## Sc2RhGeSi in C2/m, neutral Ge vacancy, 30-atom cell
DFT (r2SCAN) results
avg. 1NN radial relaxation around the defect (+ outward, − inward): 0.009 Å
largest displacement magnitude among host-lattice atoms: 0.140 Å

## CaIrNi in C2/m, neutral Ni-on-Ir antisite, 36-atom cell
DFT (r2SCAN) results
avg. 1NN radial relaxation around the defect (+ outward, − inward): -0.017 Å
largest displacement magnitude among host-lattice atoms: 0.044 Å

## Ga6Al2P5Sb3 in R3m, neutral P-on-Al antisite (site 2 of 2), 48-atom cell
DFT (r2SCAN) results
avg. 1NN radial relaxation around the defect (+ outward, − inward): 0.065 Å
largest displacement magnitude among host-lattice atoms: 0.274 Å

## Sc3GaN in Pm-3m, N_Ga (q = 0), 35 atoms per supercell
DFT (r2SCAN) results
avg. 1NN radial relaxation around the defect (+ outward, − inward): 0.023 Å
largest displacement magnitude among host-lattice atoms: 0.103 Å

## HfAu2 in I4/mmm, Au_Hf (q = 0), 27 atoms per supercell
DFT (r2SCAN) results
avg. 1NN radial relaxation around the defect (+ outward, − inward): 0.035 Å
largest displacement magnitude among host-lattice atoms: 0.062 Å

## Mn3PtN in P-4m2, Pt_Mn (q = 0) (site 2 of 2), 40 atoms per supercell
DFT (r2SCAN) results
avg. 1NN radial relaxation around the defect (+ outward, − inward): 0.082 Å
largest displacement magnitude among host-lattice atoms: 0.082 Å

## ordered Sn0.2Ge0.8 in Cm, V_Ge (q = 0) (site 3 of 8), 30 atoms per supercell
DFT (r2SCAN) results
remark: doubtful: a label or description may not fit the structure that was computed
avg. 1NN radial relaxation around the defect (+ outward, − inward): -0.593 Å

## CoNi7 in P-6m2, V_Ni (q = 0) (site 2 of 3), 24 atoms per supercell
DFT (r2SCAN) results
avg. 1NN radial relaxation around the defect (+ outward, − inward): -0.032 Å
largest displacement magnitude among host-lattice atoms: 0.048 Å

## Y2CS in R-3m, V_C (q = 0), 28 atoms per supercell
DFT (r2SCAN) results
avg. 1NN radial relaxation around the defect (+ outward, − inward): 0.138 Å
largest displacement magnitude among host-lattice atoms: 0.142 Å

## ordered InP0.5As0.5 in Pmm2, V_In (q = 0) (site 2 of 5), 32 atoms per supercell
DFT (r2SCAN) results
avg. 1NN radial relaxation around the defect (+ outward, − inward): -0.114 Å
largest displacement magnitude among host-lattice atoms: 0.129 Å

## Ga4As3Sb in I-42m, neutral Sb vacancy, 40-atom cell
DFT (r2SCAN) results
avg. 1NN radial relaxation around the defect (+ outward, − inward): -0.313 Å
largest displacement magnitude among host-lattice atoms: 0.320 Å

## SrPd4Si in Pmma, V_Si (q = 0), 24 atoms per supercell
DFT (r2SCAN) results
avg. 1NN radial relaxation around the defect (+ outward, − inward): 0.042 Å
largest displacement magnitude among host-lattice atoms: 0.308 Å